Task: estimate the B3LYP result for PbZn15Be16Se32 [#82].
Answer: formation energy from the elements -0.92 eV per atom

Q: What does r2SCAN+rVV10 give for Mg10MnBi6Te2 [P3m1]?
A: The formation energy from the elements is -0.40 eV per atom.